Computed values

At the DFT (r2SCAN) level, Ba2InAsO6 in Fm-3m, No. 225 shows a lowest zone-center optical phonon frequency (negative if imaginary) of 130.8 1/cm.

According to DFT (PBEsol), VRu3 in Pm-3m, No. 221 (remark: doubtful: the k-mesh, or the interpolation on it, may be too coarse) has a lowest zone-center optical phonon frequency (negative if imaginary) of 143.0 1/cm.